DFT results

| Crystal | Symmetry | Theory | Remark | Volume dependence of the magnetic moment, ∂ln m/∂ln V | B [GPa] |
|---|---|---|---|---|---|
| Al1 Co1 Ga2 Ir2 Ti3 | Amm2 | DFT (r2SCAN) | - | 3.34 | 186 |
| Ca1 Mn1 Sb2 | P4/nmm | r2SCAN+rVV10 | - | 0.22 | 43.0 |
| Sc3Mg2Zr3 | Immm | DFT (r2SCAN) | - | 2.61 | 62.1 |
| Cu1 Fe1 Sc4 | P4/mmm | DFT (r2SCAN) | - | 1.35 | 68.8 |
| Cu9 Mn3 P7 Pr2 | P$\bar{6}$ | DFT (r2SCAN) | 4f moments left out | 0.42 | 115 |
| Ag1 In1 Y6 | I4/mmm | DFT (r2SCAN) | - | 0.05 | 50.8 |
| La2NiFeO6 | C2/m | r2SCAN+U | - | 0.09 | 171 |
| Fe8 Ti3 V1 | R3m | DFT (r2SCAN) | - | 1.23 | 141 |
| TiMn12 | P-4m2 | DFT (r2SCAN) | - | 0.84 | 67.6 |
| Cr2 O9 P2 Zn1 | Pnma | r2SCAN+U | - | 0.03 | 76.2 |
| As1 Cr3 N1 | I4/mcm | DFT (r2SCAN) | - | 1.60 | 151 |
| Ti4NbN2 | R-3m | DFT (r2SCAN) | - | 1.33 | 180 |